Within r2SCAN, ordered Hf0.25Ti0.75 in #194 is found to have an Im ε_inter at ħω = 0.5 eV of 32, an Im ε_inter at ħω = 0.75 eV of 49, an Im ε_inter at ħω = 1 eV of 40, an Im ε_inter at ħω = 1.25 eV of 34, an Im ε_inter at ħω = 1.5 eV of 32 and an Im ε_inter at ħω = 2 eV of 27.
Within r²SCAN+rVV10, Ag2SnSe2 in C2/c is found to have an Im ε_inter at ħω = 0.5 eV of 4.6, an Im ε_inter at ħω = 0.75 eV of 3.6, an Im ε_inter at ħω = 1 eV of 3.9, an Im ε_inter at ħω = 1.25 eV of 8.7, an Im ε_inter at ħω = 1.5 eV of 15 and an Im ε_inter at ħω = 2 eV of 26.
Within r2SCAN, Hf3NbSn2C2 in #156 is found to have an Im ε_inter at ħω = 3 eV of 15 and an Im ε_inter at ħω = 5 eV of 12.
Within r²SCAN+rVV10, TlAuSnTe2 in #13 is found to have an Im ε_inter at ħω = 0.5 eV of 20, an Im ε_inter at ħω = 0.75 eV of 16, an Im ε_inter at ħω = 1 eV of 13, an Im ε_inter at ħω = 1.25 eV of 12, an Im ε_inter at ħω = 1.5 eV of 15 and an Im ε_inter at ħω = 2 eV of 18.
Sc2Pt6B in R-3m was studied in r2SCAN, where its Im ε_inter at ħω = 3 eV equals 17 and its Im ε_inter at ħω = 5 eV equals 9.3.
PaHSeCl in #160 was studied in r²SCAN+rVV10, where its Im ε_inter at ħω = 0.5 eV equals 6.7, its Im ε_inter at ħω = 0.75 eV equals 3.4, its Im ε_inter at ħω = 1 eV equals 1.9, its Im ε_inter at ħω = 1.25 eV equals 1.6, its Im ε_inter at ħω = 1.5 eV equals 1.1 and its Im ε_inter at ħω = 2 eV equals 0.13.
Within r2SCAN, Ti4WCo3 in P4/mmm is found to have an Im ε_inter at ħω = 3 eV of 23 and an Im ε_inter at ħω = 5 eV of 11.
BaRhPtGe2 in #119 was studied in r2SCAN, where its Im ε_inter at ħω = 3 eV equals 10 and its Im ε_inter at ħω = 5 eV equals 5.9.